Calculated properties

Compound & Symmetry & Case & Method & Remark & Result \\
\hline
Ge2ON2(010) covered by NbAs(001) & - & - & r2SCAN+rVV10 & - & shortest interatomic distance across the interface 2.04 Å \\
B4 ZnO & - & substitutional lithium impurity at the zinc site (Li_{Zn}), at the defect's most favorable μ limit & r2SCAN with HSE06 band edges & further charges may be stable & energy of formation for net charge +1 with the electron chemical potential at the VBM 2.29 eV; energy of formation for net charge 0 with the electron chemical potential at the VBM 1.65 eV; energy of formation for net charge -1 with the electron chemical potential at the VBM 2.02 eV \\
KMgNiAtO6 & P312 & - & r2SCAN+U & - & Ni spin moment magnitude (with SOC) 1.70 μB \\
CaCu2O4 & Pmna, no. 53 & - & PBEsol+U & - & cell volume per atom 12.0 Å^3/atom \\
NaSrCeF6 & P3, no. 143 & - & r2SCAN+U & - & splitting between the lowest CB and the next like-spin CB 0.04 eV; m*_DOS,h 44 m₀; effective DOS Nv (T = 300 K) 7.3e+21 cm⁻³ \\
MgCdGa4S8 & P-4, no. 81 & - & r2SCANh, of the electrons alone, at long wavelengths & - & birefringence 0.021; index of refraction (n) 2.215 \\
Mn4BC & I422, no. 97 & - & LAK & doubtful: it includes the strain energy of another functional's geometry & mixing energy relative to Mn2B and Mn2C in the I4/mcm structure 235.1 meV per atom \\
Zr2AgN & Cmcm, no. 63 & - & DFT (r2SCAN) & - & interband ε2 at 3 eV 11; interband ε2 at 5 eV 8.1 \\